| Compound | Space group | Functional | Cell volume per atom [Å³ per atom] |
|---|---|---|---|
| W2SnS8 | P-3m1, #164 | rev-vdW-DF2 | 26.4 |
| GaCoRuZr | F-43m, #216 | DFT-r2SCAN | 14.5 |